When rhombohedral LaCuS₂ (R3̄m) is calculated with r²SCAN+rVV10, the total magnetic moment per formula unit is 0.00 μB.
When monoclinic Na₃ScO₂(N₃)₂ (C2/m) is calculated with r2SCAN, the total magnetic moment per formula unit is 0.00 μB.
We ran rev-vdW-DF2 on trigonal TiMo₃S₂Se₄Te₂ (P3m1) and found that its total magnetic moment per formula unit is 0.31 μB.
We ran PBEsol on Cu2Mn2AsP (P4mm) (remark: not the ground state) and found that its total magnetic moment per formula unit is 4.24 μB.
When cubic CoSbS (P2₁3) is calculated with PBE, the total magnetic moment per formula unit is 0.00 μB.
When cubic PbTiO₃ is calculated with r²SCANh, the total magnetic moment per formula unit is 0.00 μB.
We ran vdW-DF3-opt2 on orthorhombic OsSbP (Pmn2₁) and found that its total magnetic moment per formula unit is 0.00 μB.
When tetragonal Co₂Ni (I4/mcm) is calculated with LDA (remark: another spin order may be lower), the total magnetic moment per formula unit is 4.01 μB.
We ran r2SCAN on orthorhombic KNbB₂O₆ (Cmc2₁) and found that its total magnetic moment per formula unit is 0.00 μB.
When tetragonal LaCoN₂ (I4̄2d) is calculated with r2SCAN, the total magnetic moment per formula unit is 0.00 μB.
We ran r2SCAN on cubic TaPdGa (F4̄3m) and found that its total magnetic moment per formula unit is 0.00 μB.
We ran r2SCAN on EuAsO4 (I41/a) (remark: the magnetic order is undecided) and found that its total magnetic moment per formula unit is 6.0 μB.
We ran r²SCAN+rVV10 on trigonal RaAg₂GeS₄ (P3₁21) and found that its total magnetic moment per formula unit is 0.00 μB.
When Ho2Mg (Cmcm) is calculated with r2SCAN (remark: 4f moments left out), the total magnetic moment per formula unit is 0.00 μB.
When Li4In3CoO8 (C2/m) is calculated with PBE+U, the total magnetic moment per formula unit is 0.00 μB.
We ran LDA on orthorhombic FeNi₃B₂ (Fmm2) and found that its total magnetic moment per formula unit is 1.91 μB.
We ran PBE on trigonal PbSnF₄ (P3₁21) and found that its total magnetic moment per formula unit is 0.00 μB.
We ran r²SCAN+rVV10 on Bi2MoO5I2 (Amm2) and found that its total magnetic moment per formula unit is 0.00 μB.
We ran r2SCAN on In2MnZnF6 (Fm-3m) (remark: other calculations of this phase find no net moment) and found that its total magnetic moment per formula unit is 5.0 μB.
We ran r²SCAN+rVV10 on B20 MnSi (P213) and found that its total magnetic moment per formula unit is 2.02 μB.
We ran PBEsol+SOC on orthorhombic Ca₃FeN₃ (Cmcm) (remark: other calculations of this phase find no net moment) and found that its total magnetic moment per formula unit is 2.23 μB.
When tetragonal FeO (I4̄m2) is calculated with revPBE, the total magnetic moment per formula unit is 0.00 μB.
When Fe6CdSi (R-3m) is calculated with r2SCAN (remark: another spin order may be lower), the total magnetic moment per formula unit is 15.13 μB.
When monoclinic Mn₂V₃O₈ (C2/m) is calculated with HSE06, the total magnetic moment per formula unit is 0.00 μB.
When hexagonal KMo₃Se₃ (P6₃/m) is calculated with r²SCAN+rVV10, the total magnetic moment per formula unit is 0.00 μB.
We ran r2SCAN on tetragonal Mg₉Tl₂Pb₂ (P4/mmm) and found that its total magnetic moment per formula unit is 0.00 μB.
We ran r2SCAN on CeRu4Sn6 (I-42m) and found that its total magnetic moment per formula unit is 0.00 μB.
We ran r²SCAN+rVV10 on rhombohedral Sr₂N (R3̄m) and found that its total magnetic moment per formula unit is 0.00 μB.
When Cu3Au-type Ni₃Mn is calculated with LDA+SOC, the total magnetic moment per formula unit is 4.31 μB.
When monoclinic MnNbSe₄ (P2/m) is calculated with r²SCAN+rVV10, the total magnetic moment per formula unit is 3.92 μB.
We ran PBE+U on Li3CoP2O8 (P21/m) and found that its total magnetic moment per formula unit is 0.00 μB.
When tetragonal CoNi₃Te₄O₄ (I4mm) is calculated with r2SCAN (remark: another spin order may be lower), the total magnetic moment per formula unit is 2.94 μB.